DFT results

Ce2AsCl2I (P4mm), +3% uniaxial strain along [001] | LDA | density of states within about 0.2 eV of the Fermi level 3.747 states/eV per atom | spin polarisation near the Fermi level 96.72 % | largest spin moment on one atom 0.997 μB
tetragonal Ir₂CrHf (P4/mmm) | r²SCAN with spin–orbit coupling | magnetic anisotropy constant 4.37 MJ/m³ | magnetic anisotropy energy 1.7 meV per magnetic atom
orthorhombic CoCs₂O₃ (Cmce), (010) facet, top layer Cs, then O, from the bulk band edges | r²SCAN+U | surface electron affinity 1.61 eV
monoclinic GeSiON₂ (Cm) | HSE06 | electronic permittivity 3.40 | refractive index 1.85 | birefringence 0.106 | reflectance below the gap 0.088 | electronic polarisability 6.76 Å³ per formula unit
cubic bismuth dioxide | rSCAN | density of states within about 0.4 eV of the Fermi level 0.561 states/eV per atom
tetragonal LaB₂C₂ (P4/mbm) | r2SCAN | shear modulus 120 GPa | Young's modulus 292 GPa | Poisson ratio 0.21 | density 5.27 g/cm³ | hydrostatic bulk modulus 156 GPa | universal anisotropy index 0.71
cubic Tl₃PoF (Pm3̄m) | PBEsol | volume 28.4 Å³/atom
tetragonal Ga₂V₅Ge (I4/mcm) | r2SCAN | nearest neighbours (Ga–Ga) 2.47 Å | nearest neighbours (V–Ga) 2.50 Å | nearest neighbours (V–V) 2.53 Å | nearest neighbours (V–Ge) 2.60 Å
beta-Y2Si2O7 (C2/m), electrons | HSE06 with spin–orbit coupling | Seebeck coefficient at 900 K (doping 1e+18 per cm³) -560 μV/K | Seebeck coefficient at 900 K (doping 1e+19 per cm³) -363 μV/K | Seebeck coefficient at 900 K (doping 1e+20 per cm³) -180 μV/K | Seebeck coefficient at 900 K (doping 1e+21 per cm³) -71 μV/K
tetragonal silica (I4̄2d), temperature: 600 | r2SCAN | lattice thermal conductivity along c at 600 K by the Boltzmann equation in r2SCAN 4.84 W/(m K)
β′-NbRu (101)/orthorhombic BaZnOS (110) junction | r²SCAN+rVV10 | shortest distance across 1.90 Å | interface dipole 1.06 eV
Sc4Ru2CuSn (R-3m) | r2SCAN | electrons per atom (filled shells, Sn 5s) 1.4 | band centre from the Fermi level (filled shells, Sn 5s) -8.24 eV | electrons per atom (filled shells, Sn 5p) 3.2 | band centre from the Fermi level (filled shells, Sn 5p) -3.01 eV